- Pt₉Fe₂Cr (space group #123): DFT-r2SCAN net magnetic moment 0.00 μB per formula unit
- Al₃CuZr₂ (space group #166): DFT-r2SCAN net magnetic moment 1.47 μB per formula unit